Computed values

| formula | space group | theory | result |
|---|---|---|---|
| Ca3CoO6 | Fm-3m | SCAN | cell volume V (40 atoms) 492.9 Å³ |
| rhombohedral B2 C1 Y1 | R-3m | DFT-r2SCAN | unit cell volume (hexagonal axes, 36 atoms) 407.5 Å³ |
| EuTiO3 | Pm-3m | CHGNet 0.3.0 (machine-learned potential) | unit cell volume 61.02 Å³; number of formula units Z 1 |
| Sc2GeSiO7 | Cm | WC | volume of the conventional unit cell (22 atoms) 262.7 Å³; volume per atom 11.94 Å³ |
| monoclinic Mn3 Na1 O6 | C2/m | DFT-PBEsol | volume of the conventional unit cell 234.3 Å³; number of atoms in the cell 20 |
| rhombohedral Mo2 N1 | R-3m | DFT-r2SCAN | unit-cell volume (hexagonal axes) 107.6 Å³; number of atoms in the cell 9 |
| tetragonal Br2 Cl1 In2 Na1 | I4/mmm | DFT-HSE06 | volume of the conventional unit cell 411.8 Å³; number of formula units Z 2 |
| hexagonal Bi1 Eu1 Li1 | P63/mmc | DFT-r2SCAN | volume of the conventional unit cell 165.7 Å³; number of formula units Z 2 |